{"formula": "Eu₄Cl₇F", "sg": "Pmn2₁", "xc": "r2SCAN+rVV10", "formation enthalpy [eV per atom]": -3.0}
{"formula": "2H-AlAuO₂", "sg": "P6₃/mmc", "xc": "r2SCANh", "formation enthalpy [eV per atom]": -2.1}
{"formula": "In₂MgS₂", "sg": "P-3m1", "xc": "r2SCAN+rVV10", "formation enthalpy [eV per atom]": -0.9}
{"formula": "CoCs₃Cl₆", "sg": "Fm-3m", "xc": "r2SCAN+rVV10", "formation enthalpy [eV per atom]": -1.8}
{"formula": "Hg₃TeF₆", "sg": "P1", "xc": "rev-vdW-DF2", "formation enthalpy [eV per atom]": -1.5}
{"formula": "In₂CaBa₄Sb", "sg": "I4/mcm", "xc": "DFT-PBEsol", "formation enthalpy [eV per atom]": -0.6}
{"formula": "MoPbSe₃", "sg": "Pma2", "xc": "r2SCAN+rVV10", "formation enthalpy [eV per atom]": -0.7}
{"formula": "AuBe71", "sg": "P-62m", "xc": "DFT (r2SCAN)", "formation enthalpy [eV per atom]": 0.0}
{"formula": "SnCo₂Ag₂S₅", "sg": "C2", "xc": "DFT (r2SCAN)", "formation enthalpy [eV per atom]": -0.4}
{"formula": "Se2Cl2", "sg": "P21/c", "xc": "r2SCAN+D4", "formation enthalpy [eV per atom]": -0.3}
{"formula": "MnNi₄O₅", "sg": "C2/c", "xc": "r2SCAN+U", "formation enthalpy [eV per atom]": -1.4}
{"formula": "MoSiC₂", "sg": "P6₃mc", "xc": "DFT (r2SCAN)", "formation enthalpy [eV per atom]": 0.2}